## HfZrPd4In2 [P-6m2], neutral Zr interstitial, 32-atom cell
vdW-DF3-opt1 results
N(E) within ~0.4 eV of EF: 0.579 states/eV per atom

## monoclinic CuIrCa4 [C2/c]
PBEsol results
N(E) within ~0.4 eV of EF: 0.541 states/eV per atom

## orthorhombic Co4Zr3Ge4 [Immm]
SG4 results
N(E) within ~0.4 eV of EF: 0.753 states/eV per atom

## tetragonal Al2CoIr2MnTi2 [P-4m2], neutral missing Ti atom (VTi), cell size N_atoms = 32
HSE06 results
N(E) within ~0.4 eV of EF: 0.200 states/eV per atom
spin polarization near the Fermi level: 87.50 %
total spin moment ms of the cell: 20 Bohr magnetons
maximum site-projected spin moment: 4.090 Bohr magnetons

## rhombohedral BiSnAg [R-3m]
HISS results
N(E) within ~0.4 eV of EF: 0.212 states/eV per atom

## monoclinic Ni10Pd4CoFe [C2/m], uniaxial strain ε = -1% along [010]
r²SCAN results
N(E) within ~0.4 eV of EF: 0.973 states/eV per atom
spin polarization near the Fermi level: -66.77 %
maximum site-projected spin moment: 3.111 Bohr magnetons
strain energy Es: 0.737 meV/atom
σ (uniaxial, tension positive): -1.996 GPa

## monoclinic Pt3SnTe8 [P2/m]
TASK results
N(E) within ~0.4 eV of EF: 0.269 states/eV per atom

## Sc4HfTiIn6 [I4/mmm]
r²SCAN results
remark: doubtful: two programs disagree under PBEsol
N(E) within ~0.4 eV of EF: 0.580 states/eV per atom
maximum site-projected spin moment: 0.934 Bohr magnetons